First-principles data

r2SCAN predicts that B2AsP (P-4m2) (superlattice period 4 + 4) has an optical absorption threshold at 10 per micron of 3.625 eV, an optical reflectance for 589 nm light of 27.36 %, an optical constant n at 589 nm of 3.193, an extinction coefficient k at 589 nm of 0.002, an optical constant n at 193 nm of 3.320 and an extinction coefficient k at 193 nm of 4.332.
r2SCAN predicts that the DyZn5(10-10) surface (P6/mmm) (DyZn-terminated, with Zn beneath) has a work function φ of 3.63 eV.